orthorhombic BaSiO₃ was studied in r2SCAN meta-GGA, where its EST (hole) equals 0.98 eV and its ε_STH − ε_VBM equals 2.49 eV. AlSbSiO₆ (space group P4₂nm) was studied in r2SCAN meta-GGA, where its EST (hole) equals 0.20 eV and its ε_STH − ε_VBM equals 1.30 eV.